Simulation summary

Formula & Space group & Functional & Energy of formation [eV per atom] \\
\hline
trigonal Ca$_{6}$C$_{9}$H$_{9}$I$_{2}$Br$_{10}$ & P$\bar{3}$ & r2SCAN & -1.2 \\